{"compound": "FeHfMgSc", "space_group": "P4mm", "method": "r²SCAN", "unsigned quadrupole coupling constant (QCC) of Mg [MHz]": 1.55, "highest ν_NQR(Mg) [MHz]": 0.464, "electric field gradient Vzz at Hf [×10²¹ V/m²]": 15.5, "Hf quadrupolar asymmetry parameter ηQ": 0.00, "unsigned quadrupole coupling constant (QCC) of Hf [MHz]": 1260, "highest ν_NQR(Hf) [MHz]": 270}
{"compound": "Ni3Ge4", "space_group": "C2/m", "method": "r²SCAN", "partial DOS of Ni 3d states at EF per eV and Ni atom": 0.44, "partial DOS of Ge 4s states at EF per eV and Ge atom": 0.048, "partial DOS of Ge 4p states at EF per eV and Ge atom": 0.30}
{"compound": "Os3ZrSc2Si3", "space_group": "Amm2", "method": "r²SCAN", "average QTAIM charge of Sc [e]": 1.58, "average QTAIM charge of Zr [e]": 1.67, "average QTAIM charge of Os [e]": -1.30, "average QTAIM charge of Si [e]": -0.31}
{"compound": "KRbH2I4", "space_group": "I422", "system": "I422 order with 33% unlike pairs", "method": "GGA-PBEsol", "atomic volume [Å³/atom]": 35}
{"compound": "Au5Ge2Bi2", "space_group": "C2/m", "method": "r²SCAN", "hyperbolic window width [eV]": 0.00, "interband ε2 averaged over 800–2500 nm": 48}
{"compound": "Nb3Sc11O24", "space_group": "P1", "system": "H interstitial, in the growth that favours it most", "method": "r²SCAN with HSE06 band edges", "formation energy with the Fermi level at midgap [eV]": 0.32}
{"compound": "C15 Cr2Nb", "space_group": "Fd-3m", "method": "r²SCAN", "lowest q = 0 optical phonon frequency ν_opt (minus sign if imaginary) [cm⁻¹]": 197.3}
{"compound": "Rb4CuSi2O7", "space_group": "P-1", "system": "at 300 K", "method": "r²SCAN", "median speed of heat-carrying phonons along the lowest-κ direction [km/s]": 1.3, "median relaxation time of heat-carrying phonons along the lowest-κ direction [ps]": 4.7}
{"compound": "NdSr2SbO6", "space_group": "P21/c", "method": "r²SCAN", "K/μ": 2.03, "speed of longitudinal sound waves [km/s]": 6.12, "transverse acoustic velocity [km/s]": 3.34, "average elastic wave velocity vm [km/s]": 3.72, "Debye temperature (ΘD) [K]": 452, "minimum lattice thermal conductivity κ_min [W/m·K]": 1.2}
{"compound": "defect chalcopyrite ZnGa2S4", "space_group": "I-4", "method": "r²SCAN", "bulk modulus [GPa]": 51}
{"compound": "IrLa3", "space_group": "Pnma", "method": "r²SCAN", "net magnetic moment μ [μ_B/atom]": 0.2}
{"compound": "AuCu2AsSe4", "space_group": "I-42m", "system": "conduction-band electrons", "method": "r²SCAN with spin–orbit coupling", "remark": "The undoped crystal's own electrons and holes change the coefficient by 10 μV/K or more up to 10²⁰ per cm³ at 300 K, up to 10²¹ at 600 K and up to 10²¹ at 900 K, and the second set's often at heavier doping and lower temperature too. Those values, of which some even have their sign reversed, hang on the overlap, and on giving electrons and holes the same relaxation time. r2SCAN can close a real gap", "thermopower S with 1e+18 carriers/cm³ at 900 K [μV/K]": 42, "thermopower S with 1e+19 carriers/cm³ at 900 K [μV/K]": 41, "thermopower S with 1e+20 carriers/cm³ at 900 K [μV/K]": 36, "thermopower S with 1e+21 carriers/cm³ at 900 K [μV/K]": -18}
{"compound": "PtNa2F6", "space_group": "P42/mnm", "method": "r²SCAN", "E_form [eV/atom]": -2.3}
{"compound": "Mg4AgSn", "space_group": "C2/c", "method": "r²SCAN", "unscreened Drude plasma energy [eV]": 4.58, "smallest principal value of unscreened ħω_p [eV]": 3.81, "energy of the lowest-lying plasmon [eV]": 11.30, "plasmonic quality factor −ε1/ε2 at 633 nm": 0.83, "solar energy absorption of an opaque layer [%]": 25, "visible transmittance T_vis at a film thickness of 10 nm [%]": 16}
{"compound": "KCdIrCl6", "space_group": "P312", "method": "r²SCAN+rVV10", "electric field gradient Vzz at K [×10²¹ V/m²]": -1.14, "K quadrupolar asymmetry parameter ηQ": 0.00, "unsigned quadrupole coupling constant (QCC) of K [MHz]": 1.66, "highest ν_NQR(K) [MHz]": 0.831, "electric field gradient Vzz at Cd [×10²¹ V/m²]": 3.73, "Cd quadrupolar asymmetry parameter ηQ": 0.00}
{"compound": "Pb3Ni2S5", "space_group": "Cmmm", "method": "BEEF-vdW", "remark": "doubtful: it includes the strain energy of another functional's geometry", "E_form [eV/atom]": -0.3}